GGA-PBEsol run on Ca2Rh3In in R-3m finished: volume of the conventional unit cell (hexagonal axes, Z = 3) = 336.9 Å³, volume per atom = 18.71 Å³
GGA-PBE run on tetragonal ordered In0.6Ga0.4P in I-4m2, tetragonal finished: unit cell volume = 482.5 Å³, number of atoms in the cell = 20
Stillinger-Weber (force field) run on trigonal Cd3STe5Zn3 in P3m1, trigonal finished: volume of the unit cell (12 atoms) = 354.2 Å³
r2SCAN+rVV10 run on Rb3CeBi2Se6 in C2/m finished: unit cell volume (24 atoms) = 769.4 Å³
r²SCAN run on YCrO3 in Pnma finished: cell volume (20 atoms) = 218.2 Å³
HSE run on monoclinic CuMgSe2 in Cm, monoclinic finished: unit cell volume = 372.4 Å³, number of formula units Z = 4
GGA-PBE run on hexagonal LiScSi in P-62m, hexagonal finished: volume of the unit cell = 153.4 Å³, number of atoms in the cell = 9
r2SCAN+rVV10 run on cubic AsBaRb in F-43m, cubic finished: unit cell volume (12 atoms) = 493.3 Å³
r2SCAN+rVV10 run on trigonal Cd2KLaS2Te2 in P-3m1, trigonal finished: unit cell volume = 256.3 Å³, number of atoms in the cell = 8
r²SCAN run on Nd8PoO3(AsO4)7F in P1 finished: conventional cell volume (48 atoms) = 649.0 Å³
PET-OMat-S (machine-learned potential) run on NbNi2In in P4/mmm finished: unit cell volume (4 atoms) = 61.82 Å³
HSE run on MgCdMn2Te4 in R3m (remark: not the ground state) finished: unit cell volume (hexagonal axes) = 810.0 Å³, number of atoms in the cell = 24